Compound & Functional & Remark & Calculated slab band gap [eV] \\
\hline
a-SiO2/largely crystalline HfO2 stack with a dipole layer of 75% Ba/25% Gd oxide & r2SCAN with HSE06's opening & a learned potential made the glass; 4f levels left out & 4.658 \\
a-SiO2/largely crystalline HfO2 stack with a dipole layer of 75% Pb/25% Sm oxide & r2SCAN with HSE06's opening & a learned potential made the glass; 4f levels left out & 4.024 \\